DFT results

Q: What does r2SCAN+rVV10 give for orthorhombic CsAuO2 (Pnma)?
A: The magnetic moment per atom is 0.00 μB/atom.